Computed values

r2SCAN+rVV10 predicts that CeSCl [P2_1/c] has an E(VB) − E(VB−1) in the spin channel of the valence-band maximum of 0.00 eV and an E_VBM − E_VBM(opposite spin) of 1.66 eV.